DFT results

Within MACE-MPA-0 (machine-learned potential), AlNb<sub>2</sub>C MAX phase is found to have a cell volume V (Z = 2) of 118.3 Å³ and a volume per atom of 14.79 Å³.